At the r2SCAN level, orthorhombic InMnYS₃ (Pnma, orthorhombic) shows an energy above hull of 84 meV/atom, a cohesive energy of 4.51 eV/atom and a density of 4.33 g/cm³.
At the r2SCAN+rVV10 level, triclinic C₁₂H₁₄Cl₂N₂O₈ (P1̄, triclinic) shows an energy above hull of 636 meV/atom, a cohesive energy of 4.33 eV/atom and a density of 1.72 g/cm³.
According to r2SCAN+rVV10, trigonal TlCsAsH (P3m1, trigonal) has an energy above hull of 70 meV/atom, a cohesive energy of 2.40 eV/atom, a density of 5.54 g/cm³ and a formation energy with spin-orbit coupling of -0.259 eV/atom.
At the r2SCAN+U level, triclinic V₄CrMnO₁₂ (P1, triclinic) shows an energy above hull of 46 meV/atom and a density of 3.45 g/cm³.